{"compound": "rock salt titanium(III) nitride", "space_group": "Fm3̄m, cubic", "method": "DFT-r2SCAN", "cell volume [Å³]": 75.81, "number of formula units Z": 4, "volume per atom [Å³]": 9.476}
{"compound": "Ca2Pt7GaP3", "space_group": "I-4m2", "method": "DFT-r2SCAN", "cell volume V (26 atoms) [Å³]": 435.5}
{"compound": "CaSrNI", "space_group": "P6₃mc, hexagonal", "method": "DFT-r2SCAN", "unit cell volume (Z = 2) [Å³]": 199.5, "volume per atom [Å³]": 24.93}
{"compound": "SnIr2O7", "space_group": "P21/c", "method": "r2SCAN+rVV10", "cell volume V [Å³]": 451.2, "number of formula units Z": 4}
{"compound": "CsAuF5", "space_group": "C2/m", "method": "DFT-r2SCAN", "volume of the unit cell (Z = 2) [Å³]": 255.9}
{"compound": "ZrTiGe2Si2", "space_group": "C2", "method": "optB88-vdW", "volume of the unit cell [Å³]": 202.3, "number of formula units Z": 2}
{"compound": "C₁₀H₈BrAs₃O₂", "space_group": "P2₁/m, monoclinic", "method": "rVV10", "unit-cell volume (Z = 2) [Å³]": 622.7}
{"compound": "germanium(IV) oxide", "space_group": "P6₃/mmc, hexagonal", "method": "MACE-MPA-0+D3(BJ) (machine-learned potential)", "cell volume [Å³]": 254.6, "number of atoms in the cell": 12}
{"compound": "Al₄Co₃Ru", "space_group": "P4/mmm, tetragonal", "method": "DFT-PBEsol", "unit cell volume (8 atoms) [Å³]": 94.25}
{"compound": "Ta3WSe8", "space_group": "Cm", "method": "rVV10", "conventional cell volume [Å³]": 538.8, "number of atoms in the cell": 24}
{"compound": "delta-magnesium tetrahydridoborate", "method": "DFT-r2SCAN", "cell volume V [Å³]": 188.1, "number of formula units Z": 2}
{"compound": "CuNi₂Ca", "space_group": "R3m, rhombohedral", "method": "DFT-r2SCAN", "cell volume (hexagonal axes, Z = 3) [Å³]": 202.9}
{"compound": "InCuSb", "space_group": "F-43m", "method": "BEEF-vdW", "conventional cell volume [Å³]": 282.5, "number of atoms in the cell": 12}
{"compound": "Zr4HfCrN6", "space_group": "C2/m", "method": "DFT-HSE06", "unit-cell volume [Å³]": 308.0, "number of atoms in the cell": 24}
{"compound": "CaAg₂H₂Cl₂", "space_group": "P4/mmm, tetragonal", "method": "DFT (LDA)", "cell volume V [Å³]": 133.8, "number of formula units Z": 1}
{"compound": "NiN₆H₁₂O₄", "space_group": "C2/m, monoclinic", "method": "rev-vdW-DF2", "cell volume V (46 atoms) [Å³]": 371.5}